DFT results

Calculations on K$_3$AgZn$_2$Se$_4$ (Cm) with PET-MAD-S 1.6 (machine-learned potential) yield an enthalpy of formation of -1.0 eV per atom.

Calculations on Mo2SeTe3 (C2/m) with vdW-DF-C09 yield an enthalpy of formation of -0.3 eV per atom.